First-principles data

[r²SCAN] Sr₄RhPt (C2/c): resistivity times mean free path along worst axis = 59.7 ×10⁻¹⁶ Ω m²
[r2SCAN+rVV10 shifted to the HSE06 gap] Ba₄SiBr₄ (C2/m): calculated onset above band gap = 0.10 eV, onset of direct absorption at 10 per μm = 1.72 eV, direct absorption at 589 nm = 27 per μm, efficiency of an ideal solar cell 0.5 μm thick by direct absorption = 28.1 %
[r2SCAN+U] Ce₅Zr₂O₁₂ (C2/m): energy of formation = -3.83 eV/atom
[r2SCAN+rVV10 shifted to the HSE06 gap] BiInSe₃ (Cmc2₁): refractive index at long wavelengths = 3.31, electronic permittivity = 11.0, refractive index at 589 nm = 4.20, birefringence at long wavelengths = 0.121, birefringence at 589 nm = 0.247, onset of direct absorption at 1 per μm = 1.91 eV
[r²SCAN] GdC2 (I4/mmm): states at the Fermi level = 0.26 per eV per atom
[r2SCAN+U] CrVMo₂O₆ (R3), calculated at 300 K: lattice thermal conductivity within one 100 nm grain (a) = 12 W/(m K), lattice thermal conductivity within one 100 nm grain (b) = 12 W/(m K), lattice thermal conductivity within one 100 nm grain (c) = 14 W/(m K)
[r²SCAN] BaY₂Zn₃ (P4/mmm): mean Bader charge (Ba) = 1.01 e, mean Bader charge (Y) = 1.48 e, mean Bader charge (Zn) = -1.32 e
[r2SCAN+rVV10] TiSi₂(001) (Fddd)/AgBr(111): shortest distance across = 2.44 Å, interface dipole = -2.41 eV
[r2SCAN+rVV10] cubic ZnS(110)/ZnGeP₂(110) junction (remark: not checked against measurements): valence offset (film less substrate) = -1.07 eV, conduction offset (film less substrate) = 0.24 eV
[r²SCAN] V₃Cr₂Mn (P4/mmm): bulk modulus = 115 GPa
[r²SCAN] GdYW2Si2C (Cm): resistivity times mean free path along worst axis = 42.4 ×10⁻¹⁶ Ω m²
[r²SCAN] TlSrIO₆ (P3̄1c): distance to the next valence band = 0.00 eV